Sc$_{8}$Ga$_{2}$Si (C2/m, monoclinic) by r²SCAN → mean net atomic charge of Sc from Bader analysis 1.05 e, mean net atomic charge of Ga from Bader analysis -2.63 e, mean net atomic charge of Si from Bader analysis -2.88 e
NpTaO$_{4}$ (P2/c, monoclinic) by r2SCAN+U → magnetic moment 0.0 μB/atom
Ag$_{2}$ZrWO$_{6}$ (R3, rhombohedral) by LDA (remark: doubtful: it includes the strain energy of another functional's geometry) → E$_{f}$ -2.1 eV/atom
BaAgAuSb$_{2}$ (P4/nmm, tetragonal), 121Sb nuclear gamma resonance (NGR) spectrum by r2SCAN+rVV10 → mean IS (vs. InSb) -0.53 mm/s
LaCo$_{3}$ (R$\bar{3}$m, rhombohedral) by r²SCAN → NN Co–Co separation 2.37 Å, shortest La–Co distance 2.82 Å
Ca$_{2}$Ir$_{2}$Si (C2/c, monoclinic) by r2SCAN with spin–orbit coupling (remark: The undoped crystal's own electrons and holes change the coefficient by 10 μV/K or more up to 10²¹ per cm³ at 300 K, up to 10²¹ at 600 K and up to 10²¹ at 900 K, and the second set's often at heavier doping and lower temperature too. Those values, of which some even have their sign reversed, hang on the overlap, and on giving electrons and holes the same relaxation time. HSE06 gives these bands no gap) → Seebeck coefficient S (undoped, DOS scattering, 300 K) -11 μV/K, Seebeck coefficient S (undoped, DOS scattering, 600 K) -13 μV/K, Seebeck coefficient S (undoped, DOS scattering, 900 K) -13 μV/K
silver orthovanadate (Pmn2$_{1}$, orthorhombic) by r²SCAN → m$_{e}$*[100] 0.79 m_0, electron mass parallel to the b-axis 0.87 m_0, electron mass parallel to the c-axis 0.89 m_0
rubidium germanium bromide (Pna2$_{1}$, orthorhombic) by r2SCAN+rVV10 and r2SCAN → maximum squared thickness-shear coupling factor 3.8 %, largest thin-film piezoelectric coefficient e$_{31}$,f 0.08 C/m², max. energy harvesting FoM 0.07 GPa
BaInAs (Pnma, orthorhombic) by r2SCAN+rVV10 → 5d-projected local density of states at the Fermi level per eV per barium atom 0.063, 5s-projected local density of states at the Fermi level per eV per indium atom 0.024, 5p-projected local density of states at the Fermi level per eV per indium atom 0.077, 4s-projected local density of states at the Fermi level per eV per arsenic atom 0.010, 4p-projected local density of states at the Fermi level per eV per arsenic atom 0.043
NaNd(SeO$_{4}$)$_{2}$ (I$\bar{4}$m2, tetragonal) by HSE06 (remark: 4f levels left out) → calculated band gap 5.8 eV
bilayer AgC$_{2}$N$_{2}$H$_{2}$S$_{2}$Cl by r2SCAN+rVV10 → work of separation 0.314 J/m², shear stiffness K$_{s}$ 15.7 GPa/nm, vertical gap between the layers' outermost atomic centres 0.976 Å
Mn$_{8}$Co (I4/mmm, tetragonal) by r²SCAN → mean net atomic charge of Mn from Bader analysis 0.08 e, mean net atomic charge of Co from Bader analysis -0.61 e
molybdenum sulfide selenide (P$\bar{3}$m1, trigonal), substitutional fluorine impurity at the selenium site by r2SCAN+rVV10 with HSE06 band edges → PL band width W(300 K) for electron capture by the +1 state 0.31 eV
In2Ga6Al (Cmmm) by r²SCAN → mean net atomic charge of In from Bader analysis 0.21 e, mean net atomic charge of Ga from Bader analysis -0.27 e, mean net atomic charge of Al from Bader analysis 1.18 e
alpha-molybdenum monoboride, strained +2.25% in shear between [110] and [001] by PBEsol (remark: without LO-TO splitting) → highest phonon wavenumber at q = 0 (without LO–TO splitting) 677 1/cm
Ac$_{3}$BiS$_{3}$ (R3c, rhombohedral) by r2SCAN+rVV10 → bulk modulus K 62 GPa
wurtzite ZnS (P63mc), +1.5% shear strain between [0001] and [1-100] by GLLB-SC → calculated band gap 3.7 eV [lab value: unstrained ZnS (2H, P63mc): band gap 3.91 eV (2 K, gap at Gamma)]
amorphous Si68H32 at 1.885 g/cm³ by r2SCAN+rVV10 (remark: a learned potential made the glass; the alloy has partly unmixed) → cell pressure 0.7 GPa
Li$_{2}$UPu$_{3}$S$_{6}$ (C2/m, monoclinic) by r²SCAN → magnetic moment 0.0 μB/atom
Pt$_{2}$Te (C2/m, monoclinic), substitutional palladium impurity at the platinum site (8-fold site), 1 of 24 replaced by PET-OMAD-S (machine-learned potential) (remark: doubtful: it relaxed to a cell whose proportions differ from the given one's by over 8%) → energy of substitution -0.4 eV
Ac3Si2S8I (C2/c), P on Si's site by r2SCAN+rVV10 with HSE06 band edges (remark: further charges may be stable) → full width at half maximum of the emission band at 300 K for hole capture at charge -1 0.61 eV
Hf$_{6}$MoAl (I4/mmm, tetragonal) by r²SCAN → E$_{f}$ -0.1 eV/atom
C22H20N2O18U2 (P-1) by r2SCAN+rVV10 → convex hull distance ΔE$_{hull}$ 169 meV/atom, atomisation energy per atom 5.35 eV/atom, volumetric mass density 2.83 g/cm3, formation enthalpy with spin-orbit coupling -0.835 eV/atom
K$_{2}$MnFeCl$_{6}$ (I4/m, tetragonal) by r2SCAN+U → magnetic moment 0.1 μB/atom